DFT results

formula & functional & interface energy [J/m²] \\
\hline
Tl/GaAs(100) stack & DFT-r2SCAN & 0.71 \\
TiIr3 on AlN(0001) & DFT-r2SCAN & 2.07 \\
GdSi$_{2}$/AlN(0001) stack & DFT-r2SCAN & 1.16 \\
V3Sn on H-terminated diamond(111) & DFT-r2SCAN & 1.04 \\